Calculated properties

r²SCAN+rVV10 gives WTeSe on PtS2 a binding energy per unit area of 16.1 meV/Å², an interlayer spacing of 3.41 Å and an interface dipole energy of -0.0599 eV. r²SCAN+rVV10 gives WSi2N4 on SnSe2 (remark: unreliable, as it has next to no gap) a binding energy per unit area of 16.06 meV/Å², an interlayer spacing of 3.421 Å and an interface dipole energy of -0.133 eV. r²SCAN+rVV10 predicts that 1L-PbI2/1L-PtSSe has a binding energy per unit area of 10.6 meV/Å², an interlayer spacing of 3.68 Å and an interface dipole energy of -0.0635 eV. r²SCAN+rVV10 gives 1L-AlOCl/1L-BiTeCl a binding energy per unit area of 9.21 meV/Å², an interlayer spacing of 3.29 Å and an interface dipole energy of -0.0245 eV. r²SCAN+rVV10 gives 1L-BiITe/1L-In2Se3-tet a binding energy per unit area of 11.53 meV/Å² and an interlayer spacing of 3.618 Å. r²SCAN+rVV10 predicts that PtSTe on PtTe2 has a binding energy per unit area of 14.81 meV/Å², an interlayer spacing of 3.763 Å and an interface dipole energy of -0.118 eV.